First-principles data

compound & method & band offset VBM(SrS) − VBM(GeTe) [eV] & band offset CBM(SrS) − CBM(GeTe) [eV] \\
\hline
cubic strontium sulfide (100)/cubic germanium telluride (100) heterostructure, lattice match 2 & r2SCAN+rVV10 with HSE06 band edges & -1.63 & 1.50 \\